{"compound": "Sr3Lu4O9", "space_group": "R3", "method": "DFT (PBEsol)", "effective mass of electrons [m0]": 0.39}
{"compound": "Sr3N2", "space_group": "R-3c", "method": "DFT (r2SCAN)", "effective mass of electrons [m0]": 0.26}
{"compound": "Li2ScTiO4", "space_group": "Imm2", "method": "r²SCAN+U", "effective mass of electrons [m0]": 0.91}
{"compound": "Au2Se", "space_group": "Pn-3m", "method": "r²SCAN+rVV10", "effective mass of electrons [m0]": 0.34}